Calculated properties

PbGe2S3 (space group Ama2) / vdW-DF3-opt2, at 0 K, by one route / spontaneous polarisation: 55.1 μC/cm²
CsSb2F7 (space group Fmm2) / r2SCAN, at 0 K, by one route / spontaneous polarisation: 57.8 μC/cm²
Cd2PI (space group Pna21) / r2SCAN, at 0 K, by one route / spontaneous polarisation: 0.2 μC/cm²
Na4Mg4Bi3Sb (space group Pmc21) / r2SCAN+rVV10, at 0 K, by one route / spontaneous polarisation: 11.0 μC/cm²